DFT results

* HfCo$_2$Au (P4/mmm, no. 123): BEEF-vdW conventional cell volume (4 atoms) 58.30 Å³
* Ag$_3$TiAl$_4$ (P4/mmm, no. 123): TM volume of the unit cell (Z = 1) 128.2 Å³
* Hf$_2$VRu (P4/mmm, no. 123): TM (remark: not the ground state) unit cell volume (Z = 1) 68.91 Å³
* Sr$_2$CaRuO$_6$ (P2$_1$/c, no. 14): r²SCAN unit-cell volume 272.4 Å³, number of atoms in the cell 20
* Ti$_2$WMoS$_2$Se$_6$ (Pmm2, no. 25): r2SCAN+D3(BJ) unit cell volume 246.3 Å³, number of formula units Z 1
* Ta$_3$S$_5$Te (Cm, no. 8): PBE+D3(BJ) cell volume (18 atoms) 371.5 Å³
* Rb2AcUS4 (P2/m): r2SCAN+rVV10 unit-cell volume (8 atoms) 245.2 Å³
* Cu3Ni (Pm-3m): PET-OMat-S (machine-learned potential) volume of the unit cell 45.93 Å³, number of formula units Z 1, volume per atom 11.48 Å³
* GaAlO$_3$ (R32, no. 155): SevenNet-l3i5+D3(BJ) (machine-learned potential) cell volume V (hexagonal axes) 276.5 Å³, number of atoms in the cell 30
* W4Mo (I4/m): GGA-PBE cell volume (10 atoms) 160.9 Å³
* PdCrTe4 (P2/m): r2SCAN+rVV10 volume of the unit cell 153.6 Å³, number of atoms in the cell 6, volume per atom 25.60 Å³
* inverse spinel MgGa2O4 (Imma): PET-OMAD-S (machine-learned potential) unit cell volume 285.0 Å³, number of atoms in the cell 28
* Mg$_2$TeSe (R32, no. 155): HSE06+D3 cell volume (hexagonal axes, 36 atoms) 1276 Å³
* Mg$_3$Hf$_2$TiPd$_6$ (Cmmm, no. 65): MACE-MPA-0 (machine-learned potential) cell volume (Z = 2) 410.7 Å³
* Mg2Zn3STe4 (R3m): r2SCAN+rVV10 unit cell volume (hexagonal axes) 847.6 Å³, number of formula units Z 3, volume per atom 28.25 Å³
* PtNi2Ga3 (P4/mmm): BEEF-vdW cell volume 81.64 Å³, number of formula units Z 1
* TiAg$_2$Al (Fm$\bar{3}$m, no. 225): HSE volume of the conventional unit cell (Z = 4) 264.0 Å³
* LaYMgO$_4$ (P2$_1$/c, no. 14): r²SCAN volume of the unit cell 378.0 Å³, number of formula units Z 4
* MgSnPAs (I2$_1$2$_1$2$_1$, no. 24): PET-MAD-S 1.6 (machine-learned potential) conventional cell volume (16 atoms) 423.3 Å³
* EuGe2-type calcium disilicide (P$\bar{3}$m1, no. 164): PET-OMAD-S (machine-learned potential) volume of the conventional unit cell (Z = 1) 62.03 Å³, volume per atom 20.68 Å³
* Ca$_2$Pt$_4$AgGa$_3$ (P$\bar{4}$m2, no. 115): r²SCAN cell volume V (10 atoms) 188.8 Å³
* AgInS$_2$ (silver indium sulfide) (Pmn2$_1$, no. 31): r2SCAN+D4 unit cell volume 196.8 Å³, number of formula units Z 2
* LiAlS$_2$ (lithium aluminum disulfide) (I$\bar{4}$2d, no. 122): r²SCAN unit cell volume 316.8 Å³, number of formula units Z 4, volume per atom 19.80 Å³
* C$_{10}$H$_8$As$_3$O$_6$Nb (C2, no. 5): r2SCAN+D3(BJ) volume of the conventional unit cell (Z = 2) 758.2 Å³